compound; symmetry; functional; result
bcc iron; -; vdW-DF2; "unit-cell volume 24.22 Å³; number of atoms in the cell 2; volume per atom 12.11 Å³"
tetragonal Mg5Zr3; #139; HSE06; unit-cell volume (Z = 2) 353.6 Å³
monoclinic Sn5P12S5; #4; r²SCAN+rVV10; "unit-cell volume 990.9 Å³; number of atoms in the cell 44"
hexagonal Y3RhGa3Si2; #189; r2SCAN; unit-cell volume (Z = 1) 171.7 Å³
monoclinic ZrO(CO3) (zirconyl carbonate); #14; r²SCAN+rVV10; unit-cell volume (24 atoms) 292.8 Å³
cubic TiO2 (titanium dioxide); #227; PBEsol; unit-cell volume (Z = 8) 580.9 Å³
tetragonal Cs2IBr; #123; LDA; "unit-cell volume 191.6 Å³; number of formula units Z 1; volume per atom 47.90 Å³"
tetragonal Sr4IrAu; #123; r2SCAN; "unit-cell volume (6 atoms) 203.1 Å³; volume per atom 33.85 Å³"
tetragonal Ti3WC4; #123; r2SCAN; "unit-cell volume 81.12 Å³; number of formula units Z 1"
cubic LiSn4Se8; #216; r²SCAN+rVV10; "unit-cell volume 1336 Å³; number of atoms in the cell 52"
cubic MgYPd4; #216; mBEEF; unit-cell volume (Z = 4) 419.8 Å³
hexagonal HfC (hafnium carbide); #194; revPBE; unit-cell volume (Z = 2) 60.49 Å³
hexagonal BaAu; #194; HSE06; "unit-cell volume (8 atoms) 335.5 Å³; volume per atom 41.93 Å³"
rhombohedral CaGe2As2; #166; r²SCAN+rVV10; "unit-cell volume (hexagonal axes) 332.7 Å³; number of formula units Z 3"
orthorhombic MgHg2ZnTe4; #25; r²SCAN+D3(BJ); "unit-cell volume 260.8 Å³; number of atoms in the cell 8"
rhombohedral Sr2Ag6Zn3; #167; r2SCAN; unit-cell volume (hexagonal axes, Z = 6) 1377 Å³
triclinic Tl3MnFeS4; #1; r2SCAN; unit-cell volume (Z = 1) 241.7 Å³
antifluorite potassium hexabromorhenate; -; r²SCAN+rVV10; "unit-cell volume (Z = 4) 1094 Å³; volume per atom 30.40 Å³"
trigonal Al4TeSeS2; #156; PBE+D3(BJ); unit-cell volume (8 atoms) 194.0 Å³
monoclinic Ag3NpI2Cl6; #12; r²SCAN+rVV10; "unit-cell volume 667.7 Å³; number of formula units Z 2; volume per atom 27.82 Å³"
orthorhombic TaNF; #59; r2SCAN; "unit-cell volume 78.54 Å³; number of atoms in the cell 6"
monoclinic Ti2MoC2; #12; r2SCAN; "unit-cell volume 236.6 Å³; number of formula units Z 4; volume per atom 11.83 Å³"
Cd4Hg2S3Se3; P3m1; PBEsol; unit-cell volume (Z = 1) 319.5 Å³
tetragonal GeSe2 (germanium diselenide); #136; r2SCAN; "unit-cell volume (Z = 2) 142.7 Å³; volume per atom 23.78 Å³"
monoclinic Rb3LaBr6; #14; r²SCAN+rVV10; unit-cell volume (20 atoms) 792.0 Å³
monoclinic K4Ni3O7; #5; r²SCAN+U; "unit-cell volume (28 atoms) 459.8 Å³; volume per atom 16.42 Å³"
HfAu4Ga; Cmmm; r2SCAN; "unit-cell volume 211.8 Å³; number of formula units Z 2; volume per atom 17.65 Å³"
monoclinic Y2C3N6; #12; PBEsol; unit-cell volume (Z = 2) 274.3 Å³
hexagonal Li2Zn; #191; PBE; unit-cell volume (3 atoms) 46.05 Å³
Nb2S5; C2/m; PBEsol; "unit-cell volume 340.9 Å³; number of formula units Z 2"
cubic Ba3SnN; #221; r²SCAN+rVV10; unit-cell volume (Z = 1) 166.4 Å³
cubic Ag7As; #225; r2SCAN; "unit-cell volume 559.7 Å³; number of atoms in the cell 32"